Calculated properties

When Hf2CN in R3m is calculated with PBEsol, the resistivity ρ at 300 K is 15.6 μΩ-cm.
When CeOsGe in P4/nmm is calculated with r²SCAN, the net magnetic moment μ is 0.00 μB per atom.